First-principles data

crystal  symmetry  method  result
PaOIBr  R3m  HSE06  calculated minimum direct energy gap 2.05 eV
monoclinic Cs6H2BrF3  #12  HSE06  calculated minimum direct energy gap 4.44 eV; calculated electronic band gap Eg with SOC included 4.36 eV
monoclinic Rb2PaCl4F2  #12  HSE06  calculated minimum direct energy gap 3.35 eV
trigonal CsCoIO6  #149  HSE06  calculated minimum direct energy gap 3.12 eV; calculated electronic band gap Eg with SOC included 3.10 eV